Calculated properties

At the VASP (PBEsol with hybrid band edges) level, SnS, doped with 10^18.1 cm⁻³ Li, grown at 700 °C with anion share 1 and 10^−4 bar of hydrogen, annealed at 350 °C (remark: hydrogen from H2 or its compound with the anion, whichever gives it the lower chemical potential) shows a log10 of the holes per cm³ of 19.87 and a log10 of the compensating charge per cm³ of 14.7.